| formula | space group | functional | volume per atom [Å^3/atom] |
|---|---|---|---|
| PtCoCu2Al6 | P3m1, #156 | EAM (force field) | 15.8 |